When WMo14Cr (No. 123) is calculated with r2SCAN, the per-atom electron population of the occupied W(5d) states is 4.8, the tungsten 5d band centre (filled states only, Fermi level at zero) is -3.06 eV, the per-atom electron population of the occupied Mo(4d) states is 5.2, the molybdenum 4d band centre (filled states only, Fermi level at zero) is -2.97 eV, the per-atom electron population of the occupied Cr(3d) states is 5.0 and the chromium 3d band centre (filled states only, Fermi level at zero) is -2.21 eV.